{"formula": "Ag4Zn2Ga5", "sg": "C2/m", "xc": "r2SCAN", "unscreened plasma frequency [eV]": 7.55, "rms Fermi velocity ⟨v_F²⟩^(1/2) [×10⁵ m/s]": 11.3, "ρλ [×10⁻¹⁶ Ω m²]": 10.2, "minimum plasma frequency [eV]": 6.47, "ωp,max [eV]": 8.08, "ρ0λ along the best axis [×10⁻¹⁶ Ω m²]": 8.92}
{"formula": "P42/mnm TaO2(100) on F-43m ZnSe(110)", "xc": "r2SCAN+rVV10", "closest atomic contact across the interface [Å]": 2.06, "interface dipole Δ [eV]": 0.0619}
{"formula": "Ir2 La2 Ni1", "sg": "Immm", "case": "(001) in-plane biaxial strain of +3%", "xc": "v2-sregTM", "calculated energy band gap [eV]": 0.00}
{"formula": "AgIn3P2Te2", "sg": "P-4m2", "case": "In on Ag's site", "xc": "r2SCAN+rVV10 with HSE06 band edges", "remark": "further charges may be stable", "(+2/0) CTL above the VBM [eV]": 0.67, "(+2/0) CTL below the CBM [eV]": 0.05}